First-principles data

r2SCAN with HSE06 band edges gives a H interstitial in aktashite (Cu6Hg3As4S12) (Δμ at the growth limit of lowest defect ΔHf) (remark: further charges may be stable) a formation energy (charge +1, Fermi level at VBM) of 0.89 eV and a formation energy (charge -1, Fermi level at VBM) of 2.31 eV.